| crystal | symmetry | case | theory | remark | ω_max(Γ) [cm^-1] | observed |
|---|---|---|---|---|---|---|
| rhombohedral HgSnS2 | R-3m, rhombohedral | - | MACE-MPA-0 (machine-learned potential) | without LO-TO splitting | 335 | - |
| tetragonal Al6Co4NbTa | I4/mmm, tetragonal | +0.5% isotropic strain within the (100) plane | PET-OMAD-S (machine-learned potential) | without LO-TO splitting | 385 | - |
| monoclinic SnBeAsP | Cc, monoclinic | - | r²SCAN | without LO-TO splitting | 559 | - |
| monoclinic In2ScGaN4 | Cm, monoclinic | - | GGA-PBEsol | without LO-TO splitting | 597 | - |
| Rb3AuGe4 | Pmmn | - | r²SCAN | without LO-TO splitting | 264 | - |
| monoclinic GaScN2 | P2/m, monoclinic | -1.2% isotropic strain within the (100) plane | HSE | without LO-TO splitting | 738 | - |
| NaPbSb | P63mc | - | PET-OMAD-S (machine-learned potential) | without LO-TO splitting | 159 | - |
| Al2NP | P3m1 | +1.6% biaxial strain in the (11-20) plane, other dimensions held | GAM | without LO-TO splitting | 599 | - |
| trigonal Al3GaAs2Sb2 | P3m1, trigonal | - | GGA-PBEsol | without LO-TO splitting | 353 | - |
| A15 AuNb3 | - | +3% (111) biaxial strain, out-of-plane dimension fixed | r²SCAN | without LO-TO splitting | 187 | - |
| Y2TiMoO8 | I-4 | - | r²SCAN | without LO-TO splitting | 882 | - |
| orthorhombic GaAlPBi | Pmm2, orthorhombic | - | r²SCAN | without LO-TO splitting | 383 | - |
| monoclinic Ga2PtRh3 | P2/m, monoclinic | +3% isotropic strain within the (001) plane | MACE-MPA-0 (machine-learned potential) | without LO-TO splitting | 220 | - |
| orthorhombic Ga2BaTe4 | Cccm, orthorhombic | - | r2SCAN+rVV10 | without LO-TO splitting | 237 | - |
| YLuZr | P3m1 | - | r²SCAN | without LO-TO splitting | 141 | - |
| orthorhombic Ga2SeS2 | Imm2, orthorhombic | - | r²SCAN | without LO-TO splitting | 340 | - |
| rock salt lead selenide | Fm-3m, cubic | - | revPBE | too near zero to be told from an imaginary frequency; without LO-TO splitting | 7 | zone-centre TO phonon = 44 cm⁻¹ (NaCl type, 77 K) |
| trigonal Al3PAs2 | P-3m1, trigonal | - | GFN1-xTB (tight binding) | without LO-TO splitting | 279 | - |
| trigonal ZnCdSSe | P3m1, trigonal | -1.6% isotropic strain within the (0001) plane | Stillinger-Weber (force field) | without LO-TO splitting | 432 | - |
| cubic gallium vanadate (GaVO4) | Pa-3, cubic | - | r²SCAN | without LO-TO splitting | 1041 | - |
| cubic AlIrHfMg | F-43m, cubic | - | GGA-PBEsol | without LO-TO splitting | 337 | - |
| CdZn2SeTe2 | P2 | +2.4% uniaxial strain along [010], other dimensions held | HSE | without LO-TO splitting | 193 | - |
| trigonal Zn7SrO8 | P3m1, trigonal | - | MACE-MPA-0+D3(BJ) (machine-learned potential) | without LO-TO splitting | 528 | - |
| ScGa2 | Imma | - | r²SCAN | without LO-TO splitting | 239 | - |